r2SCAN predicts that orthorhombic BaY$_3$InSi$_2$ in Pmmm (remark: the magnetic order is undecided) has a total spin moment of 0.00 μB/formula unit.
r2SCAN gives tetragonal Ti$_3$Pd$_5$ in P4/mmm a total spin moment of 0.00 μB/formula unit.
rSCAN gives orthorhombic CrFePtPd in Pmm2 a total spin moment of 0.00 μB/formula unit.
r2SCAN predicts that hexagonal MgZn in P6$_3$/mmc has a total spin moment of 0.00 μB/formula unit.
r2SCAN+U gives trigonal NaCaPuF$_6$ in P3 a total spin moment of 0.00 μB/formula unit.
r2SCAN+rVV10 predicts that Li5Hg2Bi5 in P4mm has a total spin moment of 0.00 μB/formula unit.
LDA predicts that MgVSe2 in C2/m has a total spin moment of 0.00 μB/formula unit.
r2SCAN+U predicts that monoclinic Cu$_2$Ge(PO$_4$)$_2$(OH)$_2$·4H$_2$O in P2$_1$/c has a total spin moment of 0.00 μB/formula unit.
r2SCAN gives hexagonal NaTaTe$_2$ in P6$_3$/mmc a total spin moment of 0.00 μB/formula unit.
r2SCAN predicts that BaLa2O4 in Fd-3m has a total spin moment of 0.00 μB/formula unit.
PBEsol predicts that Na2TiCrSe4 in P2/m has a total spin moment of 3.98 μB/formula unit.
r2SCAN predicts that trigonal Ce$_6$TiSi$_2$S$_{14}$ in P3 has a total spin moment of 8.00 μB/formula unit.
HSE06 predicts that monoclinic Cu$_3$AsSe$_3$S in Cm has a total spin moment of 0.00 μB/formula unit.
SCAN0 predicts that trigonal Gd$_2$CN$_2$O$_2$ in P$\bar{3}$m1 (remark: other calculations of this phase find no net moment) has a total spin moment of 14.0 μB/formula unit.
r2SCAN gives rhombohedral Mn$_4$Ni$_8$Ga$_3$Ge in R$\bar{3}$m a total spin moment of 18.54 μB/formula unit.
PBE gives tetragonal Fe$_3$Co$_2$Ni in P4/mmm a total spin moment of 12.32 μB/formula unit.
r2SCAN gives tetragonal TaNb$_5$Ga$_2$ in P$\bar{4}$m2 a total spin moment of 0.00 μB/formula unit.
r2SCAN predicts that tetragonal TeI$_2$ in P4$_2$/mnm has a total spin moment of 0.00 μB/formula unit.
r2SCAN gives triclinic FeCo$_4$Ni$_7$ in P$\bar{1}$ a total spin moment of 15.25 μB/formula unit.
OFR2 predicts that orthorhombic NbCo$_3$ in Pmmn (remark: another spin order may be lower) has a total spin moment of 1.80 μB/formula unit.
r2SCAN predicts that LiYPtSn in F-43m has a total spin moment of 0.00 μB/formula unit.
LDA gives cubic MnFe in Pm$\bar{3}$m (remark: other calculations of this phase find no net moment) a total spin moment of 2.94 μB/formula unit.
r2SCAN predicts that hexagonal YSc$_2$Ti$_3$B$_{12}$ in P6/mmm has a total spin moment of 0.00 μB/formula unit.
B3LYP predicts that rhombohedral TiAlI$_6$ in R3 (remark: another spin order may be lower) has a total spin moment of 1.00 μB/formula unit.
r2SCAN gives orthorhombic Sr$_5$(BO$_3$)$_3$Br in C222$_1$ a total spin moment of 0.00 μB/formula unit.
r2SCAN+rVV10 predicts that cubic Tl₂PtCl₆ in Fm3̄m has a total spin moment of 0.00 μB/formula unit.
r2SCAN+rVV10 predicts that tetragonal HgCdZn$_2$Te$_4$ in I$\bar{4}$ has a total spin moment of 0.00 μB/formula unit.
r2SCAN+rVV10 gives Cs2Ag3BH4 in R3m a total spin moment of 0.00 μB/formula unit.
r2SCAN+rVV10 gives Cs2TeF6 in P31c a total spin moment of 0.00 μB/formula unit.
r2SCAN predicts that triclinic Sr$_4$La$_5$In$_5$Ta$_2$O$_{24}$ in P1 has a total spin moment of 0.00 μB/formula unit.
r2SCAN predicts that hexagonal Li$_3$N in P6$_3$/m has a total spin moment of 0.00 μB/formula unit.
r2SCAN+rVV10 predicts that rhombohedral NaNbO$_3$ in R3c has a total spin moment of 0.00 μB/formula unit.